First-principles data

DFT-r2SCAN gives CdZnTe2 (P-4m2) a volume of the unit cell (4 atoms) of 127.1 Å³ and a volume per atom of 31.78 Å³.

vdW-DF-cx gives Ga2MoS2 (P63/mmc) a unit cell volume of 182.8 Å³ and a number of atoms in the cell of 10.

DFT-HSE06 predicts that CaHfIrGa (F-43m) has a unit cell volume (Z = 4) of 282.9 Å³ and a volume per atom of 17.68 Å³.

DFT-r2SCAN gives Mn4Fe5 (I4/mmm) a unit cell volume (18 atoms) of 230.9 Å³ and a volume per atom of 12.83 Å³.